With AFQMC on cohesion (with the RPA's size correction), we obtain for BeCaFP (space group No. 129) a cohesive energy by AFQMC of 4.52 eV per atom and a share of the cohesive energy that comes from correlation of 29 %. Calculations on PbSb2O6-type CaSb2O6 (space group P-31m) with AFQMC on cohesion (with the RPA's size correction) yield a cohesive energy by AFQMC of 4.70 eV per atom and a share of the cohesive energy that comes from correlation of 47 %.